{"compound": "corundum-type In2O3", "system": "(10-11) surface plane, O-terminated, with In beneath", "method": "r²SCAN", "outer atoms move out from slab middle (O) [Å]": -0.01}
{"compound": "SrCu2GeS4", "space_group": "P3_221", "method": "r²SCAN", "hole mass (in the ab plane) [m_e]": 0.81, "hole mass (along c) [m_e]": 4.1}
{"compound": "intermetallic SrAg3Al2", "space_group": "Cmcm", "system": "neutral N interstitial (N_i), 24-atom cell, from the pure elements", "method": "r²SCAN", "defect formation energy [eV]": -0.49}
{"compound": "calcium yttrium selenide (CaY3Se4)", "space_group": "Pm-3m", "method": "r²SCAN", "energy of formation [eV/atom]": -2.08}
{"compound": "rhodium antimonide (RhSb)", "space_group": "P6_3/mmc", "method": "r²SCAN", "mean Bader basin volume (Rh) [Å³]": 17.9, "mean Bader basin volume (Sb) [Å³]": 20.4}
{"compound": "palladium thallium phosphide (Pd5TlP)", "space_group": "P4/mmm", "method": "r²SCAN", "phonon-limited resistivity at 300 K [μΩ cm]": 14.0}
{"compound": "K3Ta3O6(BO3)2", "space_group": "P-62m", "system": "(10-10) surface plane", "method": "r²SCAN", "surface energy [J/m2]": 1.12}
{"compound": "intermetallic Li15Au4", "space_group": "I-43d", "method": "r²SCAN", "density [g/cm³]": 4.76, "energy above competing phases [meV/atom]": -10, "cohesive energy [eV/atom]": 2.31, "states at Fermi level [per eV per atom]": 0.27}
{"compound": "(HNO3)(XeF2)", "space_group": "Pnma", "method": "r2SCAN+rVV10", "rms displacement along one axis at 0 K (Xe) [Å]": 0.047, "rms displacement along one axis at 0 K (N) [Å]": 0.065, "rms displacement along one axis at 0 K (H) [Å]": 0.135, "rms displacement along one axis at 0 K (O) [Å]": 0.082, "rms displacement along one axis at 0 K (F) [Å]": 0.077}
{"compound": "calcium indium aluminum chloride (CaInAlCl6)", "space_group": "P312", "method": "PBEsol", "bulk modulus [GPa]": 20}
{"compound": "Al(C4O4)(OH)·3H2O", "space_group": "P-1", "method": "r2SCAN+rVV10", "bulk modulus [GPa]": 32}
{"compound": "intermetallic ScZr6In", "space_group": "P4/mmm", "method": "r²SCAN", "resistivity times mean free path along worst axis [×10⁻¹⁶ Ω m²]": 28.6}
{"compound": "platinum telluride (PtTe5)", "space_group": "P2/m", "system": "(100) surface plane, 5.1 Å film", "method": "HISS", "density of states within about 0.2 eV of the Fermi level [states/eV per atom]": 0.453}
{"compound": "barium protactinium oxide (BaPa2O6)", "space_group": "C2/m", "method": "r²SCAN", "bulk modulus [GPa]": 156}
{"compound": "magnesium aluminum selenide (MgAl2Se4)", "space_group": "R-3m", "system": "vacancy on the Se sublattice (VSe), site 6c at 0 0 0.3, in the growth that favours it most", "method": "r2SCAN+rVV10 with HSE06 band edges", "remark": "further charges may be stable", "formation energy with Fermi level at valence band top (charge +2) [eV]": -0.38, "formation energy with Fermi level at valence band top (charge +1) [eV]": 0.29, "formation energy with Fermi level at valence band top (charge 0) [eV]": 1.14}
{"compound": "P-3m1 Ta2C (01-11)/Fm-3m CaSe (100) interface", "method": "r2SCAN+rVV10", "remark": "this method failed a lab check: work of separation", "work of separation [J/m²]": 1.09}